1. Ca3Fe2PbO9 (P-3m1): PBEsol volume of the unit cell (Z = 1) 186.5 Å³